Simulation summary

CsKAgSb [P2₁/m, no. 11] by rev-vdW-DF2 -> cell volume per atom 38 Å³ per atom